NbOBrF in Imm2 was studied in r²SCAN+rVV10, where its average volume per atom equals 18.3 Å3/atom.